Simulation summary

| formula | symmetry | method | result |
|---|---|---|---|
| PbSiGe18 | Pm | PBEsol | unit cell volume (20 atoms) 469.1 Å³ |
| NiNb4As | P4/mcc | PBEsol | cell volume 191.4 Å³; number of formula units Z 2 |